Calculated properties

formula; space group; theory; result
Sr2CaO3; Fddd; r2SCAN; "volume of the conventional unit cell (Z = 16) 1537 Å³; volume per atom 16.01 Å³"
Sn5SiGe6; #156; PBEsol; "volume of the conventional unit cell 327.7 Å³; number of atoms in the cell 12"
Ir4Si3; #166; r2SCAN; "volume of the conventional unit cell (hexagonal axes) 291.9 Å³; number of formula units Z 3"
Cu2ZnSnS4; I-4; r2SCAN+SOC; unit cell volume (Z = 2) 317.1 Å³